Simulation summary

r2SCAN meta-GGA gives the Mn 2p level in BaMn2(P2O7)2 (space group P-1, no. 2) (reference: ferromagnetic MnP, in space group 62) an initial-state core-level shift of -0.20 eV.
r²SCAN+rVV10 predicts that Ag2SO4(011) (Fddd) with a NiMnSb(110) (F-43m) overlayer (remark: this method failed a lab check: work of separation) has an interface separation energy of 1.40 J/m2.